Computed values

r2SCAN+rVV10 run on CuScSrTe3 in Cmcm, #63 finished: hole mass in the heaviest direction = 0.98 mₑ, holes' distance to the next band at their edge = 0.09 eV, electrons' least distance to the next band, among the states near their edge = 0.15 eV, holes' least distance to the next band, among the states near their edge = 0.02 eV, limited density-of-states mass of the electrons = 0.76 mₑ
DFT-r2SCAN run on alpha-TeO2 in P41212 finished: hole mass in the heaviest direction = 2.44 mₑ, holes' distance to the next band at their edge = 0.50 eV, electrons' least distance to the next band, among the states near their edge = 0.71 eV, holes' least distance to the next band, among the states near their edge = 0.04 eV, distance from the electrons' edge to the other spin's = 0.00 eV, distance from the holes' edge to the other spin's = 0.00 eV
r2SCAN+rVV10 run on Ca3MgSi2 in P2_1/m, #11 finished: hole mass in the heaviest direction = 1.02 mₑ, holes' distance to the next band at their edge = 0.31 eV, electrons' least distance to the next band, among the states near their edge = 0.88 eV, holes' least distance to the next band, among the states near their edge = 0.12 eV, mean mass of the heavier carrier = 0.44 mₑ, contrast between the electrons' and the holes' directions = 47.6
r2SCAN+rVV10 run on AgCl6LuMg in P312, #149 finished: hole mass in the heaviest direction = 2.96 mₑ, density-of-states mass of the holes = 8.86 mₑ, holes' distance to the next band at their edge = 0.00 eV, holes' least distance to the next band, among the states near their edge = 0.00 eV
r2SCAN+D3 run on BiICl2 in Pnma finished: hole mass in the heaviest direction = 2.39 mₑ, density-of-states mass of the holes = 3.97 mₑ, holes' distance to the next band at their edge = 0.00 eV, holes' least distance to the next band, among the states near their edge = 0.00 eV, limited density-of-states mass of the electrons = 1.68 mₑ
DFT-r2SCAN run on Br6Ca2Hg in R-3, #148 finished: hole mass in the heaviest direction = 8.28 mₑ, holes' distance to the next band at their edge = 0.23 eV, electrons' least distance to the next band, among the states near their edge = 3.10 eV, holes' least distance to the next band, among the states near their edge = 0.00 eV, distance from the electrons' edge to the other spin's = 0.00 eV, distance from the holes' edge to the other spin's = 0.00 eV
DFT-r2SCAN run on NaGaO2 in Pna21 finished: hole mass in the heaviest direction = 7.83 mₑ, holes' distance to the next band at their edge = 0.05 eV, electrons' least distance to the next band, among the states near their edge = 3.38 eV, holes' least distance to the next band, among the states near their edge = 0.00 eV
r2SCAN+rVV10 run on KSbSn in R3m, #160 finished: hole mass in the heaviest direction = 1.45 mₑ, holes' distance to the next band at their edge = 0.56 eV, electrons' least distance to the next band, among the states near their edge = 1.13 eV, holes' least distance to the next band, among the states near their edge = 0.43 eV, mean mass of the heavier carrier = 0.35 mₑ, contrast between the electrons' and the holes' directions = 24.7
r2SCAN+rVV10 run on Ca2I3InTe2 in P3m1, #156 (remark: or more) finished: hole mass in the heaviest direction = 50 mₑ
a calculation of effective masses (r2SCAN on HSE06's structure, without spin-orbit coupling) run on O4Ra2Ti in I4/mmm, #139 finished: hole mass in the heaviest direction = 1.49 mₑ, holes' distance to the next band at their edge = 0.77 eV, electrons' least distance to the next band, among the states near their edge = 0.98 eV, holes' least distance to the next band, among the states near their edge = 0.46 eV
DFT-r2SCAN run on B2K2O6Zr in R-3m, #166 finished: hole mass in the heaviest direction = 30.01 mₑ, holes' distance to the next band at their edge = 0.38 eV, electrons' least distance to the next band, among the states near their edge = 0.70 eV, holes' least distance to the next band, among the states near their edge = 0.30 eV
DFT-r2SCAN run on HgSb2O6 in P-31m finished: hole mass in the heaviest direction = 1.42 mₑ, holes' distance to the next band at their edge = 0.00 eV, electrons' least distance to the next band, among the states near their edge = 4.79 eV, holes' least distance to the next band, among the states near their edge = 0.00 eV, distance from the electrons' edge to the other spin's = 0.00 eV, distance from the holes' edge to the other spin's = 0.00 eV
DFT-r2SCAN run on 3R-molybdenum(IV) telluride finished: hole mass in the heaviest direction = 2.24 mₑ, holes' distance to the next band at their edge = 1.09 eV, electrons' least distance to the next band, among the states near their edge = 0.70 eV, holes' least distance to the next band, among the states near their edge = 1.00 eV, mean hole mass within the layers in r2SCAN = 1.23 mₑ
r2SCAN+rVV10 run on alpha-Cs3Sb2Cl9 in P-3m1 finished: hole mass in the heaviest direction = 1.45 mₑ, holes' distance to the next band at their edge = 2.18 eV, electrons' least distance to the next band, among the states near their edge = 0.00 eV, holes' least distance to the next band, among the states near their edge = 1.95 eV, greatest mass of either carrier in any direction = 1.45 mₑ, greater of the two carriers' density-of-states masses = 2.58 mₑ
r2SCAN+rVV10 run on antimony telluride iodide in F-43m, #216 finished: hole mass in the heaviest direction = 2.28 mₑ, holes' distance to the next band at their edge = 0.33 eV, electrons' least distance to the next band, among the states near their edge = 0.55 eV, holes' least distance to the next band, among the states near their edge = 0.00 eV, greatest mass of either carrier in any direction = 2.28 mₑ, greater of the two carriers' density-of-states masses = 12.24 mₑ
DFT-r2SCAN run on Ga3InLu2O9 in P6_3cm, #185 finished: hole mass in the heaviest direction = 5.56 mₑ, holes' distance to the next band at their edge = 0.09 eV, electrons' least distance to the next band, among the states near their edge = 1.43 eV, holes' least distance to the next band, among the states near their edge = 0.00 eV, distance from the electrons' edge to the other spin's = 0.00 eV, distance from the holes' edge to the other spin's = 0.00 eV